First-principles data

Calculations on ZnAl2SiO6 [C2/c, monoclinic] (T = 300 K) with r²SCAN yield a cubic force at classical thermal amplitudes (% of harmonic) of 14, a 4ph percentage of the scattering rate of heat-carrying modes of 30 and a percentage contribution of tunneling to thermal conductivity of 9.